{"formula": "BaNi3O4", "sg": "Cmmm", "xc": "MACE-MPA-0 (machine-learned potential)", "remark": "doubtful: it relaxed to a cell whose proportions differ from the given one's by over 8%", "unit cell volume [Å³]": 249.3, "number of formula units Z": 2, "volume per atom [Å³]": 15.58}
{"formula": "wolframite-type scandium tantalate", "xc": "r²SCAN", "unit-cell volume (12 atoms) [Å³]": 139.8, "volume per atom [Å³]": 11.65}